Computed values

SrSbO3 in P2_1/c was studied in r2SCAN meta-GGA, where its rate of change of the band gap with pressure equals 0.8 meV/GPa, its theoretical V(dE_g/dV) equals -0.10 eV, its theoretical logarithmic volume derivative of the minimum direct bandgap equals -0.07 eV and its K equals 139 GPa.